Task: estimate the r2SCAN result for Ta (Im-3m).
Answer: average linear thermal expansion coefficient at 1000 K 7.0 ppm/K and average linear thermal expansion coefficient at 1300 K 7.2 ppm/K